With r2SCAN+rVV10, we obtain for NbO₂(100) [I4₁/a] on a Na₃OCl(110) [Pm3̄m] substrate an interface separation energy of 1.03 J m⁻², a shortest interfacial contact distance of 1.81 Å and a dipole-induced potential shift at the interface of 2.70 eV.
With r2SCAN+rVV10, we obtain for CuTe(001) [Pmmn] on a Ga(111) [Cmce] substrate an interface separation energy of 0.647 J m⁻², a shortest interfacial contact distance of 2.74 Å and a contact potential difference Φ(CuTe) − Φ(Ga) of 0.411 eV.
With r2SCAN+rVV10, we obtain for P63mc GaN(10-10) on R-3c Ga2O3(10-11), fit 2 an interface separation energy of 2.06 J m⁻², a shortest interfacial contact distance of 1.85 Å and a dipole-induced potential shift at the interface of -0.648 eV.
With r2SCAN+rVV10, we obtain for SiO₂(001) [P4₁2₁2] on a HfO₂(001) [Pbca] substrate an interface separation energy of 1.96 J m⁻², a shortest interfacial contact distance of 1.67 Å and a dipole-induced potential shift at the interface of 0.07 eV.